Computed values

Crystal, Space group, Method, Result
C40 TiSi2, P6222, PET-MAD-S 1.6 (machine-learned potential), conventional cell volume 124.7 Å³; number of formula units Z 3
Bi2Sn2Te5, P-3m1, vdW-DF-cx, unit cell volume (Z = 1) 295.3 Å³; volume per atom 32.81 Å³
La4ZrSi2O12, R-3, SevenNet-l3i5+D3(BJ) (machine-learned potential), unit cell volume (hexagonal axes) 675.0 Å³; number of formula units Z 3
Gd2HfO5, Cmcm, DFT-HSE06, unit-cell volume (Z = 4) 512.6 Å³; volume per atom 16.02 Å³
Zr2PdAl, P4/mmm, r²SCAN+D3(BJ), unit cell volume 72.98 Å³; number of atoms in the cell 4; volume per atom 18.24 Å³
C15 TaV2, Fd-3m, PET-MAD-S 1.6 (machine-learned potential), unit cell volume 357.9 Å³; number of atoms in the cell 24; volume per atom 14.91 Å³
Y2P, P4/nmm, DFT-PBEsol, volume of the unit cell (6 atoms) 134.8 Å³; volume per atom 22.46 Å³
Mg3ZnF8, C2/m, DFT-PBEsol, unit cell volume 267.0 Å³; number of formula units Z 2
NbTeSe, P-3m1, r²SCAN+D3(BJ), conventional cell volume 293.4 Å³; number of atoms in the cell 12
FeMn2, P-3m1, MEAM (force field), unit cell volume (Z = 1) 36.70 Å³
Ga, Cmce, WC, cell volume V 156.6 Å³; number of atoms in the cell 8
SrAu4Sb4, I4/m, PET-MAD-S 1.6 (machine-learned potential), volume of the unit cell 497.1 Å³; number of atoms in the cell 18
Au2In, Amm2, vdW-DF, unit cell volume 261.7 Å³; number of atoms in the cell 12
FeRh7, I4/mmm, PET-OMat-S (machine-learned potential), volume of the unit cell 218.2 Å³; number of formula units Z 2
Be2Ge, Fm-3m, rMS-RPBEl, cell volume (12 atoms) 156.6 Å³
KRhCd3, Imma, r²SCAN+rVV10, unit cell volume (20 atoms) 542.4 Å³; volume per atom 27.12 Å³